MgCd2ZnTe4 (R3m) (R3m order with 40% unlike pairs) was studied in HSE06, where its volume per atom equals 33.3 Å3/atom.
Ag2Au2Ga3 (C2/m) was studied in r2SCAN, where its CIELAB lightness L* equals 86, its CIELAB red-green coordinate a* equals -1, its b* equals 1 and its chroma C* equals 1.
Within PBEsol, ScInN2 (Pmmm) is found to have a Debye characteristic temperature from elastic data of 619.8 K.
Au2CaF12 (P-4m2) was studied in r2SCAN+rVV10, where its monolayer electron affinity equals 7.87 eV, its layer height h from lowest to highest nucleus equals 7.05 Å, its lattice strain on going from bulk to free-standing monolayer equals -2.2 %, its interlayer d-spacing of the bulk equals 6.47 Å and its minimum interlayer atom–atom distance equals 2.66 Å.
Within r2SCAN, Ta3ZnN (Cmcm) is found to have a lattice parameter along the a axis of 3.165 Å, a length of lattice vector b of 10.76 Å, a c-axis length of 8.309 Å, a density ρ of 14.61 g/cm^3, a mean nearest-neighbour distance of 2.259 Å and a distance from zinc to the closest atom in its first coordination shell of 2.627 Å.
Within r2SCAN, La2ScIr4Ge3 (P-4m2) is found to have a bulk modulus of 149 GPa.
NaY2SeS2 (P63/mmc) was studied in r2SCAN, where its magnetic moment equals 0.00 μB per atom.
Co2Sn13 (P-1) was studied in r2SCAN, where its elastic stiffness constant C24 equals 0.3 GPa, its elastic stiffness constant C25 equals 9.2 GPa, its elastic stiffness constant C26 equals -1.5 GPa, its elastic stiffness constant C34 equals -5.2 GPa, its elastic stiffness constant C35 equals 10.3 GPa and its elastic stiffness constant C36 equals 5.5 GPa.